Computed values

Crystal	Symmetry	System	Functional	Remark	Result
β-CaB4O7	-	Ca self-interstitial (Ca_i), at the chemical potential limit most favorable to the defect	r2SCAN with HSE06 band edges	further charges may be stable	formation energy with Fermi level at valence band top (charge +1) 5.37 eV; formation energy with Fermi level at valence band top (charge 0) 12.60 eV
orthorhombic SiP	No. 36	interstitial H atom (H_i), at the chemical potential limit most favorable to the defect	r2SCAN+rVV10 with HSE06 band edges	-	formation energy with Fermi level at valence band top (charge +1) 0.38 eV; formation energy with Fermi level at valence band top (charge -1) 2.96 eV